Simulation summary

| crystal | space group | method | result |
|---|---|---|---|
| Mg4PdZn2 | No. 166 | r2SCAN | unit-cell volume (hexagonal axes, Z = 3) 387.7 Å³ |
| ScGaO3 | R32 | PBEsol | unit-cell volume (hexagonal axes, 30 atoms) 319.0 Å³ |
| TiRh6Ge | P4/mmm | r2SCAN | unit-cell volume (8 atoms) 111.0 Å³ |
| Li3Fe3NiO8 | No. 166 | r2SCAN | unit-cell volume (hexagonal axes, Z = 3) 423.4 Å³ |
| AlB5N5P | No. 156 | r2SCAN+D3(BJ) | unit-cell volume (12 atoms) 110.0 Å³; volume per atom 9.164 Å³ |
| KNaAu2 | No. 123 | LDA | unit-cell volume (4 atoms) 90.85 Å³ |
| C8H10Br2MnN4O2 | No. 15 | r2SCAN+rVV10 | unit-cell volume 1201 Å³; number of formula units Z 4 |
| Ge2HS4Br | No. 1 | r2SCAN+D4 | unit-cell volume 190.3 Å³; number of formula units Z 1; volume per atom 23.79 Å³ |
| Ta2Mo3 | No. 166 | PET-OMat-S (machine-learned potential) | unit-cell volume (hexagonal axes, Z = 3) 249.8 Å³ |
| sphalerite-type CdSe | - | OFR2 | unit-cell volume (Z = 4) 225.6 Å³ |
| CuAgAl2S3Te | No. 8 | r2SCAN | unit-cell volume 345.6 Å³; number of atoms in the cell 16 |
| Pt3Cd2Cu | P-3m1 | OFR2 | unit-cell volume (6 atoms) 94.34 Å³ |
| LaAgIn4Ga2 | No. 123 | r2SCAN | unit-cell volume 190.4 Å³; number of formula units Z 1 |
| Co2CuAuIn3Al3 | No. 6 | PET-OMat-S (machine-learned potential) | unit-cell volume (Z = 1) 174.0 Å³; volume per atom 17.40 Å³ |
| Ti2W2RuCu3 | No. 107 | vdW-DF | unit-cell volume 240.9 Å³; number of atoms in the cell 16 |
| CrN | P63/mmc | r2SCAN | unit-cell volume (Z = 2) 35.36 Å³ |
| ScAgSn2 | No. 123 | r2SCAN | unit-cell volume 86.36 Å³; number of formula units Z 1 |
| Ca3RuIn3Sn2 | P-62m | r2SCAN | unit-cell volume (9 atoms) 226.7 Å³ |
| Rb2TeCl2Br4 | No. 87 | HSE06 | unit-cell volume 631.7 Å³; number of formula units Z 2 |
| LaNi2ZnSi | No. 107 | PBEsol | unit-cell volume 163.6 Å³; number of atoms in the cell 10; volume per atom 16.36 Å³ |
| Y2MgCoO6 | No. 14 | r2SCAN+U | unit-cell volume (Z = 2) 214.2 Å³ |
| Cs2Ni3Se4 | No. 69 | PBEsol | unit-cell volume (Z = 4) 934.6 Å³ |
| Al2Se2Te | No. 160 | PBE+D3(BJ) | unit-cell volume (hexagonal axes) 340.8 Å³; number of atoms in the cell 15 |
| SiGe | No. 194 | PET-OMAD-S (machine-learned potential) | unit-cell volume 169.7 Å³; number of formula units Z 4 |
| cubic perovskite CaSnO3 | No. 221 | AM05 | unit-cell volume 65.43 Å³; number of atoms in the cell 5 |
| Se2O4 | No. 2 | r2SCAN+D4 | unit-cell volume 90.78 Å³; number of formula units Z 1 |
| Pb2InSe2Cl | No. 156 | r2SCAN+rVV10 | unit-cell volume (Z = 1) 179.0 Å³ |
| LaMgAl3C2N2 | No. 12 | r2SCAN | unit-cell volume 453.2 Å³; number of formula units Z 4 |
| KCrSe3 | No. 63 | r2SCAN+rVV10 | unit-cell volume (Z = 4) 489.2 Å³ |
| CrIr2 | Pnma | r2SCAN | unit-cell volume (Z = 4) 163.1 Å³ |
| HfTiTa2Ge2 | P4mm | mBEEF | unit-cell volume 102.8 Å³; number of formula units Z 1 |
| Hf6ON2 | No. 162 | r2SCAN | unit-cell volume 137.5 Å³; number of formula units Z 1 |